Al₂RhZr₆ in P6̄2m, #189 / r2SCAN / worst-axis ρ_0λ: 22.8 ×10⁻¹⁶ Ω m²
HfSc₄N₅ in Immm, #71 / r2SCAN / worst-axis ρ_0λ: 25.9 ×10⁻¹⁶ Ω m²
Al₉Ir₂Sr in P6/mmm, #191 / r2SCAN / worst-axis ρ_0λ: 42.9 ×10⁻¹⁶ Ω m²
InZn₂Rh₅La₂ in P4/mbm, #127 / r2SCAN / worst-axis ρ_0λ: 29.6 ×10⁻¹⁶ Ω m²
In₅CuIrLa in Imm2, #44 / r2SCAN / worst-axis ρ_0λ: 25.8 ×10⁻¹⁶ Ω m²
InAuPdBa in R3m, #160 / r2SCAN / worst-axis ρ_0λ: 43.1 ×10⁻¹⁶ Ω m²
AlNi₂Ca₂ in C2/c, #15 / r2SCAN / worst-axis ρ_0λ: 44.4 ×10⁻¹⁶ Ω m²
Rh₃Zr₂Sc₂ in R3̄m, #166 / r2SCAN / worst-axis ρ_0λ: 26.1 ×10⁻¹⁶ Ω m²
AuY₃Te₂ in Fddd, #70 / r²SCAN+rVV10 / worst-axis ρ_0λ: 52.2 ×10⁻¹⁶ Ω m²
Ga₂Ag₂Ca in I4/mmm, #139 / r2SCAN / worst-axis ρ_0λ: 10.8 ×10⁻¹⁶ Ω m²
AuPd₆Mn₅ in Immm, #71 / r2SCAN / worst-axis ρ_0λ: 35.2 ×10⁻¹⁶ Ω m²
Y2Ni2Si2C in C2/m / r2SCAN / worst-axis ρ_0λ: 21.3 ×10⁻¹⁶ Ω m²
TiY₅P₆ in C2/m, #12 / r2SCAN / worst-axis ρ_0λ: 36.9 ×10⁻¹⁶ Ω m²
LaMg6In6 in Immm / r2SCAN / worst-axis ρ_0λ: 25.0 ×10⁻¹⁶ Ω m²
Al₃CuRh₄ in Pmmm, #47 / r2SCAN / worst-axis ρ_0λ: 16.9 ×10⁻¹⁶ Ω m²
Co₃YH₂ in R3̄m, #166 / r2SCAN / worst-axis ρ_0λ: 131 ×10⁻¹⁶ Ω m² / transport spin polarization P_t: 42 %